Calculated properties

HSE06 + SOC predicts that Y3AlC3 [Pmma] has an intrinsic conductivity per unit relaxation time (σ/τ) at T = 300 K of 250 ×10¹⁸ per Ω m s, an intrinsic conductivity per unit relaxation time (σ/τ) at T = 600 K of 250 ×10¹⁸ per Ω m s and an intrinsic conductivity per unit relaxation time (σ/τ) at T = 900 K of 250 ×10¹⁸ per Ω m s.